crystal & symmetry & functional & result \\
\hline
TlGeF2Br & P21/m & rVV10 & volume of the conventional unit cell (Z = 2) 239.1 Å³; volume per atom 23.91 Å³ \\
Li$_{2}$Cu$_{3}$Ni$_{3}$ & Fmmm, #69 & DFT-r2SCAN & unit cell volume (32 atoms) 349.9 Å³ \\
DyMn$_{2}$Ge$_{2}$ & I4/mmm, #139 & PET-OMat-S (machine-learned potential) & unit-cell volume 167.8 Å³; number of atoms in the cell 10 \\
Re$_{3}$CoO & P$\bar{3}$m1, #164 & DFT-r2SCAN & unit-cell volume (Z = 2) 132.0 Å³ \\
magnesite (MgCO$_{3}$) & - & optB88-vdW & volume of the unit cell (hexagonal axes) 282.3 Å³; number of formula units Z 6; volume per atom 9.410 Å³ \\
Zr$_{2}$TiSnS$_{8}$ & C2/m, #12 & DFT-PBE & unit cell volume 560.6 Å³; number of formula units Z 2 \\
MgCoS2 & Pna21 & r²SCAN+rVV10 & unit cell volume 325.0 Å³; number of formula units Z 4; volume per atom 20.31 Å³ \\
Si$_{7}$Ge & P$\bar{4}$3m, #215 & DFT (LDA) & conventional cell volume (8 atoms) 161.8 Å³ \\
Ni$_{9}$InSi$_{2}$ & P4/mmm, #123 & DFT-r2SCAN & volume of the conventional unit cell 133.7 Å³; number of formula units Z 1 \\
C$_{14}$H$_{14}$N$_{4}$O$_{3}$ & P$\bar{1}$, #2 & r²SCAN+rVV10 & cell volume (70 atoms) 637.0 Å³; volume per atom 9.100 Å³ \\
TiTa$_{2}$Mo & Immm, #71 & DFT-PBEsol & unit cell volume (Z = 2) 133.6 Å³ \\
CuSi$_{3}$ & Pmma, #51 & DFT-r2SCAN & unit-cell volume 1403 Å³; number of formula units Z 20 \\
K2TlFe3O6 & C2/m & DFT-r2SCAN & conventional cell volume 307.9 Å³; number of formula units Z 2 \\
BeTe & F$\bar{4}$3m, #216 & rSCAN & unit cell volume (Z = 4) 180.6 Å³; volume per atom 22.57 Å³ \\
CaBiN & Pmmn, #59 & DFT-PBEsol & unit cell volume (6 atoms) 126.7 Å³ \\
ScAg$_{2}$Ga & Fm$\bar{3}$m, #225 & DFT-r2SCAN & volume of the unit cell 280.8 Å³; number of formula units Z 4 \\
Zr$_{3}$Te$_{2}$Se & R32, #155 & HISS & cell volume (hexagonal axes, 18 atoms) 402.7 Å³; volume per atom 22.37 Å³ \\
Al$_{6}$C$_{3}$TeS$_{2}$ & C2, #5 & DFT-r2SCAN & unit-cell volume (24 atoms) 392.7 Å³ \\
EuIrGaSn & C2/m, #12 & DFT (LDA) & unit-cell volume 322.7 Å³; number of formula units Z 4; volume per atom 20.17 Å³ \\
Hf3ZrS8 & C2/m & DFT (LDA) & unit-cell volume (24 atoms) 501.9 Å³ \\
Mg$_{3}$HgO$_{4}$ & Pmmm, #47 & DFT-PBEsol & unit-cell volume (8 atoms) 86.93 Å³ \\
SrGaSiH & P3m1, #156 & MS2 & volume of the unit cell (4 atoms) 75.31 Å³; volume per atom 18.83 Å³ \\
CdHgZn$_{2}$S$_{4}$ & I$\bar{4}$, #82 & rMS-RPBEl & volume of the conventional unit cell 367.5 Å³; number of atoms in the cell 16 \\
Y$_{2}$PbSnO$_{6}$ & R$\bar{3}$, #148 & DFT-PBEsol & unit cell volume (hexagonal axes) 457.6 Å³; number of formula units Z 3 \\